Simulation summary

| Formula | Space group | Functional | Result |
|---|---|---|---|
| Ag1 Cs1 I2 | P4/nmm, #129 | r2SCAN | unit-cell volume 346.5 Å³; number of atoms in the cell 8; volume per atom 43.31 Å³ |
| Ni1 Sb1 Sn1 | R3̄m, #166 | rMS-RPBEl | unit-cell volume (hexagonal axes, Z = 6) 373.3 Å³ |
| As1 Ga1 S4 | I4̄, #82 | PET-MAD-S 1.6+D3(BJ) (machine-learned potential) | unit-cell volume 280.8 Å³; number of atoms in the cell 12; volume per atom 23.40 Å³ |
| La2 Si1 Zn1 | Amm2, #38 | PBEsol | unit-cell volume (8 atoms) 202.5 Å³ |
| Al1 Ni3 O8 Tl1 | R3̄m, #166 | r2SCAN | unit-cell volume (hexagonal axes, 39 atoms) 545.6 Å³ |
| ZnAl | R-3m | PET-MAD-S 1.6 (machine-learned potential) | unit-cell volume (hexagonal axes) 91.09 Å³; number of atoms in the cell 6; volume per atom 15.18 Å³ |
| Lu6 Ni9 Zn14 | Fm3̄m, #225 | r2SCAN | unit-cell volume 1723 Å³; number of atoms in the cell 116; volume per atom 14.85 Å³ |
| YSc2ZrN4 | I4/mmm | r2SCAN | unit-cell volume (Z = 2) 197.6 Å³ |